When rock-salt SrO (Fm-3m) is calculated with r²SCAN+rVV10, the magnetic moment per formula unit is 0.00 μB.
We ran r2SCAN meta-GGA on EuTa4C4N (R3m, no. 160) and found that its magnetic moment per formula unit is 6.72 μB.
We ran HSE06 hybrid DFT on MgCr5Se8 (F-43m, no. 216) and found that its magnetic moment per formula unit is 16.00 μB.
We ran r2SCAN meta-GGA on Ca2CuIn (Pmmn, no. 59) and found that its magnetic moment per formula unit is 0.00 μB.
We ran r²SCAN+rVV10 on RbNdS2 (R-3m, no. 166) (remark: 4f moments left out) and found that its magnetic moment per formula unit is 0.00 μB.
We ran DFT (PBEsol) on nickel stannate (R-3, no. 148) and found that its magnetic moment per formula unit is 0.00 μB.
We ran r²SCAN+rVV10 on PBrCl8 (Cm) and found that its magnetic moment per formula unit is 0.00 μB.
When Sb2Te2S (R-3m, no. 166) is calculated with r²SCAN+D4, the magnetic moment per formula unit is 0.00 μB.
We ran DFT-LDA on cubic strontium ferrate(IV) and found that its magnetic moment per formula unit is 3.21 μB.
When SrYO (C2/m, no. 12) is calculated with r²SCAN+rVV10, the magnetic moment per formula unit is 0.00 μB.
When rubidium hexahydroxostannate (R-3, no. 148) is calculated with r²SCAN+rVV10, the magnetic moment per formula unit is 0.00 μB.
When Sr3Tc2O7 (I4/mmm) is calculated with HSE06 hybrid DFT, the magnetic moment per formula unit is 0.00 μB.
We ran r²SCAN+rVV10 on Tl2InReO6 (Fm-3m) and found that its magnetic moment per formula unit is 0.00 μB.
We ran mBEEF on Ti6Al2C (Fm-3m, no. 225) and found that its magnetic moment per formula unit is 2.19 μB.
When Hf3RhO (Cmcm, no. 63) is calculated with DFT (PBEsol), the magnetic moment per formula unit is 0.00 μB.
We ran DFT (PBEsol) on MnSnF6 (P-1, no. 2) and found that its magnetic moment per formula unit is 0.00 μB.
We ran PBEsol+SOC on Fe2GaC (C2/m, no. 12) (remark: not the ground state) and found that its magnetic moment per formula unit is 2.02 μB.
When MoSi2-type Ti2Pd is calculated with r2SCAN meta-GGA, the magnetic moment per formula unit is 0.00 μB.
We ran PBEsol+SOC on Cs2LiMnCl6 (Fm-3m, no. 225) (remark: another spin order may be lower) and found that its magnetic moment per formula unit is 4.00 μB.
When Ba2LaRuO6 (R-3, no. 148) is calculated with PW91 (remark: not the ground state), the magnetic moment per formula unit is 3.0 μB.
We ran r²SCAN+rVV10 on Sb2TeI (R-3m) and found that its magnetic moment per formula unit is 0.00 μB.
When Cs2TlCl6 (Fm-3m, no. 225) is calculated with r²SCAN+rVV10, the magnetic moment per formula unit is 1.00 μB.
When Tl2HgSnTe4 (I-42m, no. 121) is calculated with HSE06 hybrid DFT, the magnetic moment per formula unit is 0.00 μB.
When Mg2NiV2O8 (Cmce, no. 64) is calculated with PBE+U (remark: another spin order may be lower), the magnetic moment per formula unit is 2.00 μB.
When Ra2Ba2O(O2)3 (Cmmm, no. 65) is calculated with r²SCAN+rVV10, the magnetic moment per formula unit is 0.00 μB.
When CeRu4Sb12 (Im-3) is calculated with HSE06 hybrid DFT, the magnetic moment per formula unit is 0.33 μB.
When Lu4Ni2B3C4 (I4/mmm, no. 139) is calculated with r2SCAN meta-GGA, the magnetic moment per formula unit is 0.00 μB.
We ran PBEsol+SOC on LaGd2SnO (P4/mmm, no. 123) (remark: not the ground state) and found that its magnetic moment per formula unit is 14.09 μB.
When B15PN16 (R3m, no. 160) is calculated with HSE06+D3, the magnetic moment per formula unit is 0.00 μB.
When ScMnGe (I4/mmm) is calculated with HSE06 hybrid DFT (remark: another spin order may be lower), the magnetic moment per formula unit is 4.67 μB.
When iron diboride (P6/mmm, no. 191) is calculated with r2SCAN meta-GGA, the magnetic moment per formula unit is 1.90 μB.
We ran r²SCAN+rVV10 on Cd3TeSe2 (I-4m2) and found that its magnetic moment per formula unit is 0.00 μB.